First-principles data

* LiBaP (P6$_{3}$/mmc): r²SCAN+rVV10 calculated energy gap 1.3 eV